First-principles data

Calculations on Ti2Au2C (R-3m) with DFT-r2SCAN yield an elastic constant C11 of 243 GPa, an elastic constant C12 of 104 GPa, an elastic constant C13 of 111 GPa, an elastic constant C33 of 268 GPa, an elastic constant C44 of 59.0 GPa and an elastic constant C14 of 14.2 GPa.

Calculations on sulfur-site chlorine (Cl_S) in spinel Y2MgS4 (Fd-3m) (at the chemical potential limit most favorable to the defect) with r²SCAN with HSE06 band edges (remark: further charges may be stable) yield a defect formation energy with E_F halfway between the VBM and CBM of -0.78 eV.

Calculations on Cu2ZnGeTe2S2 (C2) (temperature: 300 K) with DFT-r2SCAN yield a frequency at which the normalised accumulated lattice thermal conductivity for 100 nm crystallites reaches 50% of 47 cm^-1 and a frequency at which the normalised accumulated lattice thermal conductivity for 100 nm crystallites reaches 90% of 88 cm^-1.

With r²SCANh, we obtain for Li2Mg2Zr2Ir2Sn3 (P-3m1) a formation enthalpy of -0.55 eV/atom.

Calculations on the BaNi(SO4)2(11-1) surface (C2/m) (a half layer of BaO2 termination above SO, from the bulk band edges) with r²SCAN+U yield a surface IP of 6.48 eV.

Calculations on the LaSb(100) [Fm-3m]/Au(100) [Fm-3m] interface with r²SCAN+rVV10 yield a work of interfacial separation of 1.81 J/m2, a minimum distance across the interface d_min of 2.81 Å and a Φ(LaSb) − Φ(Au) of -1.25 eV.

Calculations on Pd7Cu2 (C2/m) with AM05 yield a N(E) within ~0.2 eV of E_F of 1.351 states/eV per atom.

With DFT-r2SCAN, we obtain for CoIrTe6 (R-3) an average volume per atom of 24.3 A^3/atom.

With DFT-r2SCAN, we obtain for a RuGa/AlGaN2(000-1) stack an interfacial energy γ of 2.25 J/m2.

Calculations on Y5Ni2 (C2/c) with DFT-r2SCAN yield a B_0 of 55 GPa.

Calculations on Li15Al2N2 (P3m1) with r²SCAN, for the best-conducting or the mean polarisation yield a first plasmon energy E_p (best-conducting or mean polarisation) of 5.32 eV.

With HSE06+D3(BJ), we obtain for SO2 (P212121) (at 8 GPa) a calculated smallest direct gap of 3.856 eV.

Calculations on P63/mmc Ti(0001) on Fm-3m Li3Sb(111) with r²SCAN+rVV10 yield a minimum distance across the interface d_min of 2.60 Å and an interface dipole of 2.26 eV.

With r²SCAN+U, we obtain for InAlCrF6 (C2) a paramagnetic Curie temperature θ_p of 0.66 K.

Calculations on SrGeBi (Cmcm) with r²SCAN+rVV10 yield a n(Ge 4s) per atom summed over filled states of 1.6, an occupied Ge 4s band center relative to the Fermi level of -8.20 eV, a n(Ge 4p) per atom summed over filled states of 3.3, an occupied Ge 4p band center relative to the Fermi level of -2.34 eV, a n(Bi 6s) per atom summed over filled states of 1.9 and an occupied Bi 6s band center relative to the Fermi level of -10.86 eV.

Calculations on Hf substituting for Sc (next to 2 Cu and 10 Ga) in Sc3Cu2Ga9 (C2/m) (1 in 6) with r²SCAN+SOC (remark: doubtful: it includes the strain energy of another functional's geometry) yield a substitution energy of 0.85 eV.

With DFT-r2SCAN, we obtain for GdRhTe (F-43m) an n-type DOS effective mass of 0.14 m₀, a conduction band effective density of states N_c at 300 K of 1.3e+18 cm⁻³, an energy separation to the next conduction band of the same spin of 0.71 eV, an absolute energy difference between the majority- and minority-spin conduction band edges of 0.34 eV, a m_h* of 0.26 m₀ and a hole DOS mass m_dh of 0.50 m₀.

With DFT-r2SCAN, we obtain for PbPtO2 (Imma) a Pugh's ratio B/G of 4.56, a compressional wave velocity of 3.39 km s⁻¹, a S-wave velocity V_S of 1.40 km s⁻¹, a mean sound speed of 1.58 km s⁻¹, a Debye temperature T_D of 189 K and a minimum lattice thermal conductivity κ_min of 0.56 W/(m·K).

Calculations on the (10-11) surface of Ni5P2 (P63cm) (ending in Ni (out of NiP) over P) with DFT-r2SCAN yield a workfunction of 4.85 eV.

Calculations on MnTi4N5 (I4/mmm) with DFT-r2SCAN yield a n(Mn 3d) per atom summed over filled states of 5.3, an occupied Mn 3d band center relative to the Fermi level of -3.62 eV, a n(Ti 3d) per atom summed over filled states of 2.4, an occupied Ti 3d band center relative to the Fermi level of -4.15 eV, a n(N 2p) per atom summed over filled states of 4.2 and an occupied N 2p band center relative to the Fermi level of -5.45 eV.

With DFT-r2SCAN, we obtain for ZnVAsO6 (P-31c) an ab-plane hole mass of 3.9 m₀ and a m*_h,∥c of 1.2 m₀.

With DFT-r2SCAN, we obtain for Rb3YbV2O8 (P-3m1) a formation enthalpy of -2.72 eV/atom.

Calculations on hafnium-site scandium (Sc_Hf) in ordered Hf0.5Zr0.5O2 (Pc) (alloy with ordered site occupancy) with DFT-HSE06 (remark: shallow levels aren't counted) yield a lowest charge at which the defect is stable of -1 e.

With CHGNet 0.3.0 (machine-learned potential), we obtain for Zr3MnO (Pm-3m) (ε_[110] = -1%, uniaxial) (remark: without LO-TO splitting) an ω_max(Γ) of 478 cm^-1.